Simulation summary

Within r²SCAN+rVV10, MnPd3Pt2 in C2, No. 5 (remark: not the ground state) is found to have a unit cell volume of 177.5 Å³ and a number of atoms in the cell of 12. Cu3Mo2Pt6W in Cmmm, No. 65 was studied in PET-OMat-S (machine-learned potential), where its unit cell volume equals 351.0 Å³ and its number of atoms in the cell equals 24. orthorhombic AIS was studied in HSE06, where its unit cell volume (16 atoms) equals 397.3 Å³. HfN4Zn4 in C2/m, No. 12 was studied in r2SCAN, where its unit cell volume (54 atoms) equals 632.9 Å³. Within PET-OMat-S+D3(BJ) (machine-learned potential), Li2YScSeS3 in Pm is found to have a unit cell volume of 150.6 Å³, a number of atoms in the cell of 8 and a volume per atom of 18.83 Å³. AsBGaN in P-6m2, No. 187 was studied in MACE-MPA-0+D3(BJ) (machine-learned potential) (remark: doubtful: it relaxed to a cell whose proportions differ from the given one's by over 8%), where its unit cell volume (Z = 1) equals 60.26 Å³ and its volume per atom equals 15.06 Å³. AgTi3 in Pm-3n, No. 223 was studied in HSE06, where its unit cell volume equals 133.6 Å³ and its number of formula units Z equals 2. Within PBEsol, CaNiP2Zn in I-4m2, No. 119 is found to have a unit cell volume of 154.5 Å³ and a number of atoms in the cell of 10. Within PBEsol, PbSi3O8 in Immm is found to have a unit cell volume (24 atoms) of 225.6 Å³ and a volume per atom of 9.400 Å³. Within M06-SX, YS2 (yttrium disulfide) in P-1, No. 2 is found to have a unit cell volume of 138.6 Å³ and a number of atoms in the cell of 6. Within PBEsol, Ag2PbS4Sn in C2/m, No. 12 is found to have a unit cell volume (Z = 2) of 322.7 Å³ and a volume per atom of 20.17 Å³. Within r2SCAN, PbAl2O4 (lead aluminate) in Ama2, No. 40 is found to have a unit cell volume (Z = 4) of 394.8 Å³.